{"compound": "Mn4GaAlC2", "space_group": "P-6m2", "method": "DFT-r2SCAN", "Mn 3d electron count per atom (filled states)": 5.6, "occupied Mn 3d band center relative to the Fermi level [eV]": -2.83, "Ga 4s electron count per atom (filled states)": 1.2, "occupied Ga 4s band center relative to the Fermi level [eV]": -6.85, "Ga 4p electron count per atom (filled states)": 2.4, "occupied Ga 4p band center relative to the Fermi level [eV]": -3.97}